DFT results

C6H8Cl6Cu2N4 (space group P-1) (-2.4% biaxial strain in the (001) plane, other dimensions held) was studied in M11 (remark: not the ground state), where its maximum local spin moment equals 0.738 μB.

TlSO2Br (space group Pmmn) was studied in r²SCAN+rVV10, where its distance to the convex hull equals 50 meV atom⁻¹, its cohesive energy equals 3.54 eV/atom, its ρ_calc equals 5.12 g cm⁻³ and its formation energy with SOC equals -0.979 eV/atom.

RbTl5Br6 (space group C2/m) was studied in r²SCAN+rVV10, where its Vzz(Rb) equals -0.24 ×10²¹ V/m², its ηQ(Rb) equals 0.12, its magnitude of e²qQ/h at the Rb site equals 0.788 MHz and its position of the highest-frequency peak in the rubidium NQR spectrum equals 0.395 MHz.

Within DFT-r2SCAN, CeZnGe2 (space group I4/mmm) is found to have a B0 of 65 GPa.

Within r²SCAN with spin–orbit coupling, free holes in Cu2MgSnTe4 (space group I-42m) (remark: The undoped crystal's own electrons and holes change the coefficient by 10 μV/K or more up to 10¹⁹ per cm³ at 600 K and up to 10²⁰ at 900 K, and the second set's often at heavier doping and lower temperature too. Those values, of which some even have their sign reversed, hang on the gap, and on giving electrons and holes the same relaxation time. r2SCAN usually makes a gap too narrow. HSE06 gives these bands a gap of 0.75 eV) is found to have a Seebeck coefficient at 300 K and a carrier concentration of 1e+18 cm⁻³ of 443 μV/K, a Seebeck coefficient at 300 K and a carrier concentration of 1e+19 cm⁻³ of 259 μV/K, a Seebeck coefficient at 300 K and a carrier concentration of 1e+20 cm⁻³ of 99 μV/K and a Seebeck coefficient at 300 K and a carrier concentration of 1e+21 cm⁻³ of 35 μV/K.

CuC4N2H4Cl2 (space group C2/m) was studied in r²SCAN+rVV10, where its distance to the convex hull equals 218 meV atom⁻¹, its cohesive energy equals 4.56 eV/atom and its ρ_calc equals 2.44 g cm⁻³.

Within r²SCAN+rVV10, a substitutionally disordered alloy of ZrS1.125Se1.875 (space group P21/m) is found to have a ΔHf of -1.3 eV/atom.

Within DFT-r2SCAN, TaMoMn4 (space group F-43m) is found to have a magnitude of e²qQ/h at the Mo site of 1.79 MHz, a position of the highest-frequency peak in the molybdenum NQR spectrum of 0.537 MHz, a Vzz(Mn) of 1.23 ×10²¹ V/m², a ηQ(Mn) of 0.38, a magnitude of e²qQ/h at the Mn site of 9.80 MHz and a position of the highest-frequency peak in the manganese NQR spectrum of 2.86 MHz.

Within DFT-r2SCAN, CuNb2O6 (space group C2) is found to have a distance to the convex hull of 32 meV atom⁻¹, a cohesive energy of 6.14 eV/atom and a ρ_calc of 5.75 g cm⁻³. When CuNb2O6 (phase not stated) is measured, the density is 5.6 g/cm³.

Within DFT-HSE06, NaAlVCl6 (space group P-31c) is found to have a largest unsigned sphere-projected magnetic moment among vanadium sites of 2.49 μB.

Within PBEsol+DMFT at 600 K with a fixed double counting, paramagnetic, Fe2PdSb6 (space group Pnnm) (double counting: fixed, kelvin: 600) is found to have a PM-state E_gap (DMFT) of 0.0 eV, a DMFT mass enhancement of 2.30, a DMFT-calculated electronic heat capacity coefficient per f.u. of 35.4 mJ/(mol K²), a DMFT long-time local moment along one axis in the paramagnetic state, maximum over sites of 0.72 μB and a largest equal-time local moment ⟨m_z²⟩^(1/2) from dynamical mean-field theory (DMFT) of 1.77 μB.

CuInAu2Sn2 (space group R3m) was studied in mBEEF, where its calculated energy band gap equals 0.0 eV.

V7W (space group I4/mmm) was studied in DFT-r2SCAN, where its volume equals 14 Å³/atom.

Within r²SCAN with HSE06 band edges, a S antisite on the Cd site in Cd2ZnS3 (space group Imm2) (in the growth that favours it most) is found to have an energy of defect formation with the Fermi level at the gap centre of 1.97 eV.

Within DFT-HSE06, the (10-11) surface of Ba7Sn(BO3)6 (space group R-3) (ending in Ba over 2 O, from the bulk band edges) is found to have an E_vac − E_CBM of -0.5 eV.

Within DFT-r2SCAN, DyCuPb (space group P63/mmc) is found to have a Vzz(Cu) of 3.03 ×10²¹ V/m², a ηQ(Cu) of 0.00, a magnitude of e²qQ/h at the Cu site of 16.1 MHz, a position of the highest-frequency peak in the copper NQR spectrum of 8.06 MHz, a Vzz(Pb) of 6.71 ×10²¹ V/m² and a ηQ(Pb) of 0.00.

LaY4Te5 (space group Immm) was studied in r²SCAN+rVV10, where its Y–Te nearest-neighbor distance equals 3.05 angstrom and its La–Te nearest-neighbor distance equals 3.11 angstrom.

Within r²SCAN with spin–orbit coupling, Pb6Se5 (space group C2/m) (remark: The undoped crystal's own electrons and holes change the coefficient by 10 μV/K or more up to 10²⁰ per cm³ at 300 K, up to 10²¹ at 600 K and up to 10²¹ at 900 K, and the second set's often at heavier doping and lower temperature too. Those values, of which some even have their sign reversed, hang on the overlap, and on giving electrons and holes the same relaxation time. r2SCAN can close a real gap. HSE06 gives these bands no gap) is found to have a largest principal value of the undoped σ/τ tensor at 300 K of 56 ×10¹⁸ per Ω m s, a largest principal value of the undoped σ/τ tensor at 600 K of 68 ×10¹⁸ per Ω m s, a largest principal value of the undoped σ/τ tensor at 900 K of 81 ×10¹⁸ per Ω m s, an undoped σ/τ along the second-best conducting axis at 300 K of 45 ×10¹⁸ per Ω m s, an undoped σ/τ along the second-best conducting axis at 600 K of 51 ×10¹⁸ per Ω m s and an undoped σ/τ along the second-best conducting axis at 900 K of 58 ×10¹⁸ per Ω m s.

Within DFT-HSE06, K2PtF4Cl2 (space group I4/mmm) is found to have a calculated energy band gap of 3.4 eV.

Within DFT-r2SCAN, Ti6CoPd5 (space group C2/m) is found to have a product of resistivity and electron mean free path along the least favourable axis of 35.2 ×10⁻¹⁶ Ω m².

Within DFT-r2SCAN, MoP (space group I41md) is found to have an average Bader charge of Mo of 0.82 e and an average Bader charge of P of -0.82 e.

Fe2P (space group P-62m) was studied in DFT-r2SCAN, where its product of resistivity and electron mean free path along the least favourable axis equals 28.6 ×10⁻¹⁶ Ω m² and its charge-current spin polarization Pj equals 29 %.

Li2VO2F (space group P-3m1) was studied in r²SCAN+U, where its ΔHf equals -2.7 eV/atom.

Within DFT-r2SCAN, a substitutionally disordered alloy of Ag2.25Ni0.75Pt (space group Pm-3m) is found to have a volume of 16 Å³/atom.

Within DFT-HSE06, ZrNbFe2P2 (space group Pmn21) (+3% shear strain between [001] and [010]) (remark: doubtful: the average over energy may be far from the value at the Fermi level itself, and can even change the other way) is found to have a density of states N(E) averaged over approximately EF ± 0.4 eV of 0.382 states/eV per atom.

RbPuO(PO4) (space group C2/c) was studied in DFT-r2SCAN, where its magnetic moment on the plutonium atom equals 3.45 μB.

TlSrGeCl5 (space group C2/c) was studied in r²SCAN+rVV10, where its calculated minimum direct band gap equals 3.82 eV and its calculated Eg (with SOC) equals 3.62 eV.

RhPtZnGa (space group F-43m) was studied in DFT-r2SCAN, where its ΔHf equals -0.6 eV/atom.

Within r²SCAN+rVV10, SnTeSe4 (space group P2/m) (at 600 K) is found to have a median phonon group velocity (heat-carrying modes, minimum-κ direction) of 1.1 km/s and a median lifetime of heat-carrying phonons along the direction of lowest thermal conductivity of 26 ps.

Ca2ZnGa3Al4 (space group P-4m2) was studied in DFT-r2SCAN, where its density of states N(E) averaged over approximately EF ± 0.2 eV equals 0.172 states/eV per atom.

Within DFT-PBEsol, MnAg3Se4 (space group I-42m) (spins ferromagnetic) is found to have a density of states N(E) averaged over approximately EF ± 0.4 eV of 0.475 states/eV per atom, a near-EF spin polarization of 52.57 % and a maximum local spin moment of 2.437 μB.

Within DFT-r2SCAN, LaAu2O4 (space group C2/c) (at 600 K) is found to have an ω at 50% κph accumulation of 50 cm⁻¹ and an ω at 90% κph accumulation of 111 cm⁻¹.